DFT results

## high-temperature V$_{3}$O$_{5}$
r2SCAN results
total magnetic moment: 5.00 μB/formula unit

## orthorhombic ZnPd$_{2}$Sr$_{2}$ [Immm, no. 71]
r2SCAN results
total magnetic moment: 0.00 μB/formula unit

## orthorhombic Rb$_{4}$I$_{3}$Br [Cmmm, no. 65]
r2SCAN+rVV10 results
total magnetic moment: 0.00 μB/formula unit

## rhombohedral HoKSe$_{2}$ [R$\bar{3}$m, no. 166]
r2SCAN+rVV10 results
remark: 4f moments left out
total magnetic moment: 0.00 μB/formula unit

## orthorhombic CrMgF$_{4}$ [Cmmm, no. 65]
PBE results
remark: another spin order may be lower
total magnetic moment: 4.00 μB/formula unit

## CaMnRhP2 [I-4m2]
r2SCAN results
total magnetic moment: 0.00 μB/formula unit

## tetragonal Ni$_{2}$PrSi$_{2}$ [I4/mmm, no. 139]
PBE results
remark: doubtful; other calculations of this phase find no net moment
total magnetic moment: 1.96 μB/formula unit

## monoclinic HgAg$_{2}$GeTe$_{2}$Se$_{2}$ [C2, no. 5]
r2SCAN+rVV10 results
total magnetic moment: 0.00 μB/formula unit

## BaSr2IrO5 [Immm]
r2SCAN results
total magnetic moment: 0.00 μB/formula unit

## monoclinic Hf$_{16}$PbBa$_{15}$O$_{48}$ [Cm, no. 8]
PBEsol results
total magnetic moment: 0.00 μB/formula unit

## full-Heusler ZrCo2Ga [Fm-3m]
r2SCAN results
remark: other calculations of this phase find no net moment
total magnetic moment: 1.02 μB/formula unit

## monoclinic LiCsO [P2$_{1}$/m, no. 11]
r2SCAN+rVV10 results
total magnetic moment: 0.00 μB/formula unit